Calculated properties

## cubic C(111) deposited on half-Heusler YPtSb(110)
r2SCAN+rVV10 results
shortest interatomic distance across the interface: 2.16 angstrom

## SiO₂(100) (P4₁2₁2) deposited on orthorhombic BaMgF₄(010)
r2SCAN+rVV10 results
shortest interatomic distance across the interface: 1.60 angstrom

## orthorhombic Ta₅B₆(010) deposited on half-Heusler HoNiSb(100)
r2SCAN+rVV10 results
shortest interatomic distance across the interface: 1.97 angstrom

## P-6m2 MoP(10-10) on P63mc AlN(10-10)
r2SCAN+rVV10 results
shortest interatomic distance across the interface: 1.81 angstrom
interface dipole potential: 2.29 eV

## hexagonal Mn₅Ge₃(0001) deposited on rhombohedral Bi₂Se₃(0001)
r2SCAN+rVV10 results
shortest interatomic distance across the interface: 2.55 angstrom
interface dipole potential: -1.43 eV

## Cmcm ZrSi2(010) on Fm-3m CrN(100)
r2SCAN+rVV10 results
shortest interatomic distance across the interface: 2.21 angstrom
interface dipole potential: -0.475 eV

## rhombohedral CuRhO₂(101̄4) deposited on tetragonal SnO₂(110)
r2SCAN+rVV10 results
shortest interatomic distance across the interface: 1.85 angstrom

## orthorhombic CaNb₂O₄(100) deposited on pyrite-type PtAs₂(100)
r2SCAN+rVV10 results
shortest interatomic distance across the interface: 2.61 angstrom
interface dipole potential: -1.35 eV

## cubic TiC(100) deposited on cubic ZnS(110)
r2SCAN+rVV10 results
shortest interatomic distance across the interface: 2.21 angstrom
interface dipole potential: -0.753 eV

## rutile RuO₂(100) deposited on cubic LaAlO₃(110)
r2SCAN+rVV10 results
shortest interatomic distance across the interface: 1.92 angstrom
interface dipole potential: 0.71 eV

## body-centered tetragonal In(101) deposited on hexagonal WS₂(0001)
r2SCAN+rVV10 results
shortest interatomic distance across the interface: 3.14 angstrom
interface dipole potential: -0.435 eV

## P63/mmc La(0001) on P21/c HfO2(10-1)
r2SCAN+rVV10 results
shortest interatomic distance across the interface: 2.32 angstrom
interface dipole potential: 0.31 eV